DFT results

compound & space group & theory & interband contribution to ε$_2$ at 3 eV & interband contribution to ε$_2$ at 5 eV \\
\hline
hexagonal Hf$_3$Zr$_3$RhBi$_2$ & P$\bar{6}$2m & r2SCAN meta-GGA & 13 & 12 \\